Simulation summary

r2SCANh gives ordered Cd$_{0.25}$Zn$_{0.75}$Se$_{0.5}$S$_{0.25}$Te$_{0.25}$ in Cm an energy of mixing from CdZn3S3Te and CdZn3Se3Te in the Cm structure of 2.191 meV/atom.